Crystal & Symmetry & System & Functional & Result \\
\hline
La2Pd3Ge4Si & P-4m2 & - & r2SCAN meta-GGA & hyperbolic spectral bandwidth Δ(ħω) 0.00 eV; absorptive part ε$_{2}$ of the interband dielectric function averaged from 800 to 2500 nm 37 \\
InAlS$_{3}$ & No. 36 & n-type conduction & r2SCAN + spin-orbit coupling & thermopower S with 1e+18 carriers/cm³ at 600 K -530 μV K⁻¹; thermopower S with 1e+19 carriers/cm³ at 600 K -339 μV K⁻¹; thermopower S with 1e+20 carriers/cm³ at 600 K -192 μV K⁻¹; thermopower S with 1e+21 carriers/cm³ at 600 K -108 μV K⁻¹ \\